At the r²SCAN level, wadsleyite (Mg2SiO4) (Imma) shows a mean Bader atomic volume of magnesium of 4.5 Å³, a mean Bader atomic volume of silicon of 2.9 Å³ and a mean Bader atomic volume of oxygen of 13.9 Å³.

According to HSE, a neutral Li interstitial (Li_i) in SrZrGeO5 (C2/c, #15) (pure-element reservoirs, 32-atom supercell) (remark: doubtful: it includes the strain energy of another functional's geometry) has a ΔEf of 1.29 eV.

At the r2SCAN+U shifted to the HSE06 gap level, GeV2O6 (P-1, #2) shows a computed E_onset − Eg of 0.67 eV, a lowest photon energy with direct absorption coefficient α_dir ≥ 10 μm⁻¹ of 2.80 eV, an α_direct at λ = 589 nm of 0.00 per μm and a theoretical maximum power conversion efficiency of a 0.5 μm thick solar cell from direct absorption of 8.5 %.

According to r2SCAN+rVV10 with HSE06 band edges, the 2D heterostructure magnesium iodide/phosphorene (remark: this method failed a lab check: barrier for holes) has a valence band step from MgI2 to phosphorene of 1.38 eV.

At the r²SCAN level, CePtH (Cmcm, #63) shows a Ce 5d partial density of states at the Fermi level per eV per Ce atom of 0.34, a Ce 4f partial density of states at the Fermi level per eV per Ce atom of 1.52, a Pt 5d partial density of states at the Fermi level per eV per Pt atom of 0.14 and a H 1s partial density of states at the Fermi level per eV per H atom of 0.020.

According to r²SCAN, MoRuIrO6 (P-3m1, #164) (under an applied pressure of 6 GPa) has a volumetric strain of -1.869 %.

According to r²SCAN, Cr3SiB4 (Pmmm, #47) has an average Cr Bader charge of 0.85 e, an average Si Bader charge of 0.52 e and an average B Bader charge of -0.77 e.

According to r2SCAN+U, the (110) surface plane of monoclinic MnGeO3 (O-terminated, with Mn beneath) has a shift of the outer O atoms toward the vacuum, relative to the slab midplane of -0.02 Å.

According to r²SCAN, Hf3VZn8 (R3m) has a Hf 5d partial density of states at the Fermi level per eV per Hf atom of 0.70, a V 3d partial density of states at the Fermi level per eV per V atom of 0.46 and a Zn 3d partial density of states at the Fermi level per eV per Zn atom of 0.011.

According to r²SCAN, Sc2Rh3Si (R-3m, #166) has a scandium electric field gradient (Vzz) of 0.95 ×10²¹ V/m², a η of the EFG at Sc of 0.00, a Sc NQCC (absolute value) of 5.05 MHz, a frequency of the uppermost Sc NQR line of 1.08 MHz, a rhodium electric field gradient (Vzz) of 11.0 ×10²¹ V/m² and a η of the EFG at Rh of 0.91.

According to rVV10, CuSnGe2O6 (R3, #146) has a bulk modulus B of 89 GPa.

According to r²SCAN, Y2GaSn2 (C2/m, #12) has an unscreened Drude ħω_p of 2.36 eV, a minimum Drude plasma frequency over polarization directions of 1.83 eV, a lowest-energy plasmon of 13.89 eV, an αs (opaque sample) of 47 %, a light transmittance τv of a 10 nm layer of 23 % and an energy width ΔE of the hyperbolic window of 0.00 eV.

At the r2SCAN+U level, Cu2Mg3(AsO4)3 (C2/c, #15) shows a mean Bader atomic volume of copper of 14.5 Å³, a mean Bader atomic volume of magnesium of 4.7 Å³, a mean Bader atomic volume of arsenic of 7.3 Å³ and a mean Bader atomic volume of oxygen of 14.3 Å³.

At the r²SCAN level, ordered ScSe0.25S0.75 (Cmmm, #65) shows an imaginary part of the interband dielectric function at 3 eV of 1.1 and an imaginary part of the interband dielectric function at 5 eV of 6.6.

According to SevenNet-0 (machine-learned potential), BaZnGa2Al (I-4m2, #119) has a ΔEf of -0.38 eV atom⁻¹.

At the RPA+ on HSE06's orbitals level, Cl migration by the interstitial mechanism in Ga2O3 (β-phase, charge +1) (remark: this method missed its lab check) shows a migration energy barrier in the [0 1 0] direction of 0.34 eV.

According to r²SCAN, GeNbO (P-42_1m, #113) has a density of 7.03 g/cm³, an E_compound − E_competing phases of 100 meV per atom, a cohesive energy per atom of 5.85 eV atom⁻¹ and a Fermi-level density of states of 0.28 per eV per atom.

At the r2SCAN+rVV10 level, ScHfTe4 (P2/m) shows a shortest Hf–Te bond length of 2.86 Å and a shortest Sc–Te bond length of 2.89 Å.

According to r2SCAN+rVV10 and r2SCAN, PbSnTe2 (R3m) has a highest thickness-shear piezoelectric coupling K² of 18.9 %, a highest e31,f under substrate clamping of 1.12 C m⁻² and a maximum piezoelectric energy-harvesting figure of merit (FOM) of 3.4 GPa.

According to r2SCAN+rVV10 shifted to the HSE06 gap, Cs2CuAuBr2Cl4 (I4/mmm, #139) has a long-wavelength refractive index of 3.11, an optical permittivity ε_opt of 9.68, a long-wavelength birefringence of 1.512, a double refraction for 589 nm light of 1.073, a lowest photon energy with direct absorption coefficient α_dir ≥ 1 μm⁻¹ of 0.93 eV and a computed E_onset − Eg of 0.06 eV.

According to r2SCAN+rVV10, Cs3Sn4Br12 (Im-3m) has a volume-normalised absorption cross-section of a small spherical particle in water over 400–700 nm of 8.4 μm²/μm³ and a volume-normalised absorption cross-section of a small spherical particle in water over 700–1350 nm of 1.5 μm²/μm³.

At the r²SCAN level, SrLa2Mg9 (R-3m, #166) shows a G of 18.6 GPa, an E of 47.2 GPa, a Poisson's ratio of 0.27, a density of 2.87 g/cm³, a modulus of hydrostatic compression of 34.0 GPa and a universal anisotropic index of 0.18.

At the r2SCAN + SOC level, ScCr2B4 (Immm, #71) shows a magnetic anisotropy energy density of 0.21 MJ/m³ and a magnetocrystalline anisotropy energy of 0.044 meV per magnetic atom.

According to r2SCAN with HSE06 band edges, amorphous hafnium oxide with a crystalline Hf3ZrN4 overlayer (remark: a learned potential made the glass; doubtful) has an EF − Ev at the interface of 4.557 eV.

According to r²SCAN, Cs2HgPb (Cmcm, #63) has an a-axis electron effective mass of 0.46 m0, a conduction-band effective mass along b of 0.72 m0 and a me* along c of 1.2 m0.

According to HSE, Zr2MoSi6 (C222) has a computed energy gap of 0.00 eV.

At the r²SCAN level, the (0001) surface of CuIn (P6/mmm) (ending in 2 In over Cu3In and, on the other side, ending in Cu3In over 2 In) shows an average surface energy of 0.78 J m⁻² and a mean direction-averaged surface stress (tensile positive) of 2.4 N/m.

At the SevenNet-0 (machine-learned potential) level, Rb2NaP (P6_3/mmc, #194) shows a ΔEf of -0.21 eV atom⁻¹.

According to r²SCAN, Ca3Zr4TaN8 (R-3m, #166) has a total magnetic moment per atom of 0.00 Bohr magnetons per atom.

According to r2SCAN with HSE06 band edges, Nb substituting for Si (Nb_Si) in ordered ZnSiAs0.5P1.5 (C2, #5) (in the growth environment that most promotes this defect) has a charge-state +1 formation energy (EF at the VB maximum) of 1.59 eV, a charge-state 0 formation energy (EF at the VB maximum) of 2.27 eV, a charge-state -1 formation energy (EF at the VB maximum) of 3.73 eV and a charge-state -2 formation energy (EF at the VB maximum) of 6.27 eV.

According to r2SCAN+rVV10, Na2ZnSiO4 (Pc, #7) has a ΔEf of -2.38 eV atom⁻¹.

At the r2SCAN+rVV10 level, Sr2CaSe3 (Immm) (at 300 K) shows a median mean free path of heat-carrying phonons of 34 nm, a median velocity of the phonons responsible for heat conduction of 2.2 km s⁻¹ and a median τ of heat-carrying phonons of 15 ps.